According to r2SCAN, PdPtS2 in Pmna has a K/G of 4.41, a speed of longitudinal sound waves of 4.50 km s⁻¹, a transverse elastic wave velocity vt of 1.88 km s⁻¹, a Debye-averaged speed of sound of 2.12 km s⁻¹, a ΘD of 238 K and an amorphous limit of the lattice thermal conductivity of 0.65 W m-1 K-1.